crystal	symmetry	method	result	experiment
RbY2F7	Cmmm	TASK	calculated excess of the least direct gap over the band gap in TASK 0.04 eV	-
beryllium manganese oxide Be₃MnO₅	P31m	r2SCAN+U	bulk modulus 203 GPa	-
Zn₃NSb	Pm-3m	RPBE	density of states within about 0.2 eV of the Fermi level 0.208 states/eV per atom	-
Na2GaAlTe4	I-42m	r2SCAN+rVV10	magnetic moment 0.0 μB/atom	-
Mn-Ni-Ga compound MnNi₄Ga	Cmcm	r2SCAN	largest atomic moment 3.50 μB; magnetisation 0.89 T; size of the spin polarisation at Fermi level 18 %; lead of parallel spins over the best other order 52 meV per magnetic atom	-
GeTe₃I₂	P-3m1	optB86b-vdW	density 5.62 g/cm³; energy above competing phases 49 meV/atom	-
iron uranium oxide Fe₂UO₆	P4₂/mnm	r2SCAN+U	magnetic moment 0.0 μB/atom	-
wurtzite aluminium phosphide	-	PBEsol	elastic constant C33 172.3 GPa; elastic constant C44 36.11 GPa; Poisson's ratio (Hill average) 0.282; Vickers hardness (empirical estimate) 6.691 GPa; longitudinal speed of sound in a polycrystal 7.870 km/s; transverse speed of sound in a polycrystal 4.339 km/s	AlP (zincblende, F-43m): Vickers hardness = 9.4 GPa